DFT results

1. Ag6V2O7 (P1): DFT (r2SCAN) magnetic moment per formula unit 0.00 μB
2. MnCr3Pt12 (Im-3m): DFT (r2SCAN) (remark: another spin order may be lower) magnetic moment 13.14 μB/formula unit
3. monoclinic intermetallic Fe₃Co₂Pt (P2/m, no. 10): DFT (PBE) (remark: another spin order may be lower) magnetic moment per formula unit 11.85 μB
4. tetragonal intermetallic Fe₂Al (I4/mmm, no. 139): rMS-RPBEl net magnetic moment 4.70 μB per formula unit